Hf on Si's site next to Hf on Si's site in β-Si3N4 [P63/m] was studied in r²SCAN, where its lowest energy found relative to the nearest pair (charge 0, 3.89 Å apart) equals -0.29 eV.

Within r²SCAN, tin incorporated on the gallium sublattice neighboring beryllium incorporated on the gallium sublattice in ZB GaAs is found to have a lowest energy found relative to the nearest pair (charge 0, 5.67 Å apart) of 0.09 eV.